Calculated properties

r²SCAN+D3(BJ) predicts that Zr₂SSe₃ [Pm, No. 6] has a cell volume V of 149.3 Å³ and a number of formula units Z of 1.
DFT (PBEsol) predicts that K₂PdBr₄ [I4/mmm, No. 139] has a cell volume of 465.0 Å³, a number of formula units Z of 2 and a volume per atom of 33.22 Å³.
r2SCAN meta-GGA gives Mg₂ZnS₃ [P3̄m1, No. 164] a volume of the conventional unit cell (Z = 1) of 102.5 Å³ and a volume per atom of 17.09 Å³.
RPBE predicts that double perovskite Sr₂InNbO₆ [P2₁/c, No. 14] has a conventional cell volume (20 atoms) of 283.2 Å³ and a volume per atom of 14.16 Å³.
r²SCAN+rVV10 gives monoclinic CsSnCl₃ [P2₁/c, No. 14] a volume of the conventional unit cell (Z = 4) of 661.6 Å³ and a volume per atom of 33.08 Å³.
DFT-LDA predicts that Zr₂Ge [P4/nmm, No. 129] has a cell volume of 113.8 Å³ and a number of atoms in the cell of 6.
HSE06+D3 gives Ga₁₂PoS₁₁ [P321, No. 150] a unit cell volume (48 atoms) of 1048 Å³.
PET-OMat-S (machine-learned potential) gives TaNbC₂ [P6̄m2, No. 187] a unit cell volume of 93.10 Å³ and a number of formula units Z of 2.